When CaRh2GeSi (I4mm) is calculated with r2SCAN (remark: metallic, and in good metals electrons carry most of the heat), the bulk over shear modulus is 1.65, the longitudinal sound speed is 5.72 km/s, the transverse sound speed is 3.31 km/s, the mean sound speed is 3.68 km/s, the Debye temperature is 424 K and the minimum lattice thermal conductivity is 1.0 W/(m K).
When CrBe12 (I4/mmm) is calculated with r2SCAN, the plasma frequency is 4.39 eV, the rms Fermi velocity is 5.69 ×10⁵ m/s, the resistivity times mean free path is 16.1 ×10⁻¹⁶ Ω m², the lowest plasma frequency is 3.85 eV, the highest plasma frequency is 5.31 eV and the resistivity times mean free path along best axis is 11.5 ×10⁻¹⁶ Ω m².
We ran r2SCAN with HSE06 band edges on S_i in Ga4SnS7 (Pc) (under the most favorable growth conditions for the defect) (remark: further charges may be stable) and found that its formation energy with Fermi level in mid gap is 1.70 eV.
When Mn7FeO16(NO2) (P1) (element: O) is calculated with r2SCAN+U, with a core hole, the range of the O 1s binding energies over the sites in r2SCAN+U is 6.90 eV.
When Al on Hf's site next to Sc on Hf's site in HfZrO4 (Pc) (an ordered alloy) is calculated with PBE0, the binding energy (positive if they attract) (Al_Hf(-1) + Sc_Hf(-1) → Al_Hf–Sc_Hf(-2)) is -0.08 eV.
When the (110) surface plane of ordered Ta0.8Nb0.2Ir (P4/mmm) (film thickness 8.1 Å) is calculated with r2SCAN, the surface energy is 3.1 J/m2.
When Va_Te in ordered BeTe0.75Se0.25 (P-4m2) (Wyckoff position 2f (0.5, 0.5, 0.26)) is calculated with HSE06 (remark: further charges may be stable), the transition level above valence band (+2/+1) is 1.33 eV, the transition level below conduction band (+2/+1) is 1.29 eV, the transition level above valence band (+1/0) is 1.41 eV and the transition level below conduction band (+1/0) is 1.21 eV.
We ran r2SCAN on Sc4C5 (Pbam) and found that its mean interband ε2 from 800 to 2500 nm is 12.
When CuMgScS3 (P21/m) is calculated with r2SCAN, the electron mass (along b) is 0.40 m_e, the electron mass (at 2° from a) is 0.42 m_e and the electron mass (at 2° from the normal to the ab plane) is 4.7 m_e.
We ran r2SCAN+rVV10 on a β-Mo2N(001)/hexagonal MoTe2(0001) stack and found that its shortest distance across is 2.81 Å and its interface dipole is -0.422 eV.
When TiFe3Al2 (P4/mmm) is calculated with MN15-L (remark: doubtful), the net magnetic moment is 0.0 μB/atom.
When amorphous Ti0.85Sc0.1Zr0.05O1.95 is calculated with r2SCAN+rVV10 (remark: a learned potential made the glass), the Cahill-Pohl minimum thermal conductivity at 300 K is 1.2 W/(m K), the Cahill-Pohl minimum thermal conductivity at high temperature is 1.4 W/(m K), the longitudinal speed of sound is 6.49 km/s and the transverse speed of sound is 3.31 km/s.